Computed values

Crystal  Space group  Method  Remark  Result
4H-Au  P63/mmc  r2SCAN  -  cell volume (4 atoms) 70.27 Å³
ferrous sulfide  P63/mmc, #194  PBEsol  -  unit cell volume (4 atoms) 47.38 Å³
Y13HfGe7Se7  R3, #146  HSE06  -  unit cell volume (hexagonal axes) 2062 Å³; number of formula units Z 3
La2NiFeO6  C2/m, #12  r2SCAN+U  -  unit cell volume (Z = 2) 235.8 Å³; volume per atom 11.79 Å³
SrBiFeTiO6  R3  PBEsol  not the ground state  unit-cell volume (hexagonal axes, Z = 3) 364.5 Å³
zinc tungstate  I41/a, #88  PET-OMat-S (machine-learned potential)  -  unit-cell volume (Z = 4) 279.8 Å³; volume per atom 11.66 Å³
NaCrO2  Fd-3m  r2SCAN  -  unit-cell volume 636.8 Å³; number of formula units Z 16; volume per atom 9.950 Å³
PdFe2B  Cmcm  GAM  -  unit cell volume 174.0 Å³; number of formula units Z 4; volume per atom 10.88 Å³
KBiF6  I4/m  PBE0  -  cell volume V (16 atoms) 403.2 Å³
Zr2AgAl  P4/mmm  r2SCAN+SOC  -  unit cell volume 77.44 Å³; number of atoms in the cell 4; volume per atom 19.36 Å³
Ir2Au4Be3  I4/mmm, #139  r2SCAN  -  volume of the unit cell 242.6 Å³; number of atoms in the cell 18
D019 MoCo3  -  r2SCAN  -  unit cell volume (8 atoms) 90.73 Å³
SnSi2Ge  P3m1, #156  PBEsol  -  volume of the conventional unit cell 96.47 Å³; number of formula units Z 1; volume per atom 24.12 Å³
C6H12N2O8  P-1, #2  HSE06+D3  -  conventional cell volume (Z = 1) 245.7 Å³
BeCN2  I-42d, #122  PET-MAD-S 1.6 (machine-learned potential)  -  volume of the conventional unit cell (Z = 8) 302.4 Å³; volume per atom 9.451 Å³
La2CuZnAl6  P4mm, #99  HSE06  -  conventional cell volume (Z = 1) 200.1 Å³